Calculated properties

Ca2Pt3Ge (R-3m) was studied in r2SCAN, where its ρλ product along the least favorable axis equals 17.6 ×10⁻¹⁶ Ω m².
Within r2SCAN, the V-Pd-Pt compound VPd8Pt2 (#12) is found to have a ρλ product along the least favorable axis of 13.6 ×10⁻¹⁶ Ω m² and a transport spin polarization Pt of -18 %.
the Pd-Pt-Ag compound Pd2Pt3Ag (#164) was studied in r2SCAN, where its ρλ product along the least favorable axis equals 13.8 ×10⁻¹⁶ Ω m² and its transport spin polarization Pt equals 3 %.
Sr2InGe (Amm2) was studied in r2SCAN, where its ρλ product along the least favorable axis equals 342 ×10⁻¹⁶ Ω m².